First-principles data

Rb$_{4}$CdV$_{5}$O$_{15}$Cl (space group P4) / r²SCAN (remark: signs depend on the cell's orientation) / electro-optic coefficient r$_{51}$ -3.99 pm/V / electro-optic coefficient r$_{13}$ -2.78 pm/V / electro-optic coefficient r$_{33}$ -1.37 pm/V / electro-optic coefficient r$_{41}$ -0.49 pm/V
Li$_{2}$CrOF$_{5}$ (space group Cm) / r2SCAN+rVV10 / largest on-site spin moment 1.200 Bohr magnetons
amorphous Zn38Sn32In30 oxide / r2SCAN with HSE06's shift (remark: a learned potential made the glass) / refractive index n at λ = 633 nm 2.103
BaSrAl$_{4}$O$_{8}$ (space group P$\bar{3}$1m) / HSE / theoretical electronic band gap 6.21 eV
SrLaY$_{2}$Co (space group P4/mmm) / r²SCAN / net magnetic moment μ 0.00 μB per atom
Y$_{4}$Al$_{4}$O$_{11}$ (space group P1) / r²SCAN (remark: signs depend on the cell's orientation) / electronic term of the EO tensor element r$_{33}$ 0.53 pm/V / electronic term of the EO tensor element r$_{23}$ -0.76 pm/V / electronic term of the EO tensor element r$_{11}$ 0.33 pm/V / electronic term of the EO tensor element r$_{61}$ -0.61 pm/V / electronic term of the EO tensor element r$_{13}$ -0.04 pm/V / electronic term of the EO tensor element r$_{51}$ -0.06 pm/V
CsHfCl14 (space group P1) / r2SCAN+rVV10 / mean atoms-in-molecules (AIM) charge on Cs 0.89 e / mean atoms-in-molecules (AIM) charge on Hf 2.48 e / mean atoms-in-molecules (AIM) charge on Cl -0.24 e
MoN$_{2}$ (molybdenum dinitride) (space group P$\bar{6}$m2) / GW (G0W0@r2SCAN) / theoretical electronic band gap 1.28 eV
amorphous Al60Zr29Lu11 oxide / r2SCAN+rVV10 (remark: a learned potential made the glass) / harmonic specific heat at 100 K 0.178 J/(g K) / harmonic specific heat at 150 K 0.291 J/(g K) / harmonic specific heat at 200 K 0.387 J/(g K) / harmonic specific heat at 250 K 0.463 J/(g K) / harmonic specific heat at 300 K 0.521 J/(g K) / harmonic specific heat at 400 K 0.599 J/(g K)
arsenopyrite-type iridium dinitride, +1.5% uniaxial strain along [100] / PET-OMat-S (machine-learned potential) / lowest optical-branch frequency at the BZ center (negative for an imaginary mode) 171.6 cm^-1
stannite-type copper zinc tin selenide / r²SCAN / electronic density of states N(E$_{F}$) with SO coupling 0.00 per eV per atom
Fe2C (space group Pnnm) / r²SCAN / real part of the dielectric function at 633 nm 2.1 / imaginary part of the dielectric function at 633 nm 20
YSc2Rh (space group Immm) / r²SCAN / imaginary part of the interband dielectric function at 0.5 eV 44 / imaginary part of the interband dielectric function at 0.75 eV 38 / imaginary part of the interband dielectric function at 1 eV 26 / imaginary part of the interband dielectric function at 1.25 eV 23 / imaginary part of the interband dielectric function at 1.5 eV 20 / imaginary part of the interband dielectric function at 2 eV 15
Zr$_{4}$NbAl$_{3}$ (space group P4/mmm) / r²SCAN / Zr 4d partial density of states at the Fermi level per eV per Zr atom 0.53 / Nb 4d partial density of states at the Fermi level per eV per Nb atom 0.60 / Al 3p partial density of states at the Fermi level per eV per Al atom 0.079
SrCaU2O8 (space group P2/m) / r²SCAN / rigidity modulus 60 GPa / modulus of elasticity 160 GPa
CsBe$_{2}$(BO$_{3}$)F$_{2}$ (cesium beryllium borate fluoride) (space group R32), valence-band holes / HSE06 + SOC / peak τ-scaled power factor σS²/τ at 300 K 14 ×10¹⁰ W/(m K² s) / peak τ-scaled power factor σS²/τ at 600 K 21 ×10¹⁰ W/(m K² s) / peak τ-scaled power factor σS²/τ at 900 K 24 ×10¹⁰ W/(m K² s)